{"formula": "Mo₂O₂Br₇Cl", "sg": "P1", "xc": "rVV10", "heat of formation [eV atom⁻¹]": -1.15}
{"formula": "SrLaFeRuO₆", "sg": "Pc", "xc": "r²SCAN+U shifted to the HSE06 gap", "static refractive index n(0)": 2.71, "high-frequency dielectric constant": 7.37, "n(589 nm)": 2.02, "birefringence in the long-wavelength limit": 0.308, "birefringence (λ = 589 nm)": 2.385, "threshold energy for direct absorption of 1 per micrometer [eV]": 1.79}